Simulation summary

[DFT-r2SCAN] LaAl2Ge2 in No. 164: volume of the conventional unit cell = 112.4 Å³, number of formula units Z = 1, volume per atom = 22.49 Å³